DFT results

We ran r2SCAN on the (110) facet of orthorhombic AgMg2GaS4 (Pmn21, No. 31) and found that its adsorption energy of whole H2 in r2SCAN is -0.16 eV.
We ran r2SCAN on the (102) facet of tetragonal Cd4TeSe3 (I-42m, No. 121) and found that its adsorption energy of whole H2 in r2SCAN is -0.05 eV.